First-principles data

| Crystal | Space group | Case | Functional | Density-of-states mass of the holes in HSE06 [mₑ] |
|---|---|---|---|---|
| BeCa₂H₂F₄ | I4̄2m | - | HSE06 with spin-orbit coupling where it matters, at 300 K | 2.55 |
| W₃Nb₃HfLuO₂₀ | Cmm2 | carriers: holes | HSE06 with spin-orbit coupling where it matters, at 300 K | 6.55 |